DFT results

Hf2CSb [P63/mmc]
functional: r2SCAN meta-GGA
compression modulus: 153 GPa

BaAg2SnTeS3 [P1]
functional: HSE06 + SOC
undoped electrical conductivity over relaxation time at 600 K: 7.9e-06 ×10¹⁸ per Ω m s
undoped electrical conductivity over relaxation time at 900 K: 0.0011 ×10¹⁸ per Ω m s

MgAl2GeN4 [I-42m]
functional: r2SCAN meta-GGA
dE_g/dT due to thermal expansion at 300 K: -0.10 meV/K
ΔEg from zero-point lattice expansion: -70 meV
thermal expansion contribution to the band gap renormalization at 300 K (including zero-point expansion): -82 meV

Sr2PtInO6 [P21/c]
functional: r2SCAN meta-GGA
μ_0M_s: 0.087 T
spin polarization at the Fermi level: -84 %